Q: What does SOGGA give for Ca2PdAu [#225] (+1% (110) biaxial strain, out-of-plane dimension fixed)?
A: The softest optical mode frequency at q = 0 (negative if unstable) is 51.22 cm^-1.

Task: estimate the PBEsol result for Cs2Na2Cd2Te3Se [C2].
Answer: softest optical mode frequency at q = 0 (negative if unstable) 35.86 cm^-1

Task: estimate the r2SCAN+SOC result for electron transport in Ga2GeO5 [#63].
Answer: Seebeck coefficient S at T = 300 K and doping concentration 1e+18 cm⁻³ -331 μV K⁻¹, Seebeck coefficient S at T = 300 K and doping concentration 1e+19 cm⁻³ -149 μV K⁻¹ and Seebeck coefficient S at T = 300 K and doping concentration 1e+20 cm⁻³ -40 μV K⁻¹

Q: What does r2SCAN+rVV10 give for a film of YB4(001) on Ba2HfS4(001)?
A: The shortest distance across the interface is 1.85 Å and the interface dipole is 1.68 eV.

Q: What does r2SCAN give for YRuO4 [#14] (remark: elastically unstable)?
A: The C44 is 104 GPa, the C55 is 63.8 GPa, the C66 is -30.7 GPa, the C15 is 6.0 GPa, the C25 is 17.1 GPa and the C35 is -8.6 GPa.

Q: What does HSE06 give for a LaAgZnAs2(10-12) slab [#156] (As termination above Ag, from the bulk band edges)?
A: The surface electron affinity (EA) is 3.29 eV.

Task: estimate the r2SCAN result for Mg2MoGa3 [#63].
Answer: unsigned quadrupole coupling constant (QCC) of Mo 0.741 MHz and maximum molybdenum nuclear quadrupole resonance (NQR) frequency 0.196 MHz

Task: estimate the PBEsol result for Mg4CdHgZn2Se8 [#6].
Answer: volume 25.8 Å³/atom